- LiNiPa2S5 (Cmc21, no. 36): HSE06 calculated VBM–CBM gap 0.4 eV
- Ta3Nb2Ru (Imma, no. 74): r2SCAN imaginary part of the interband dielectric function at 0.5 eV 104, imaginary part of the interband dielectric function at 0.75 eV 46, imaginary part of the interband dielectric function at 1 eV 30, imaginary part of the interband dielectric function at 1.25 eV 28, imaginary part of the interband dielectric function at 1.5 eV 28, imaginary part of the interband dielectric function at 2 eV 24
- Sr3Al2Sn4 (C2/m, no. 12), indium substituting for aluminum, 1-in-6 replacement: MS2 mean density of states in a window of roughly ±0.4 eV centred on EF 0.218 states/eV per atom
- NaCaPaS4 (Imma): r2SCAN+rVV10 electron effective mass for density of states calculations 10 m0, effective DOS Nc (T = 300 K) 8.1e+20 cm⁻³, energy separation to the next conduction band 0.02 eV, hole mass 1.6 m0, hole density-of-states effective mass 1.7 m0, effective density of states at the valence band edge at 300 K 5.7e+19 cm⁻³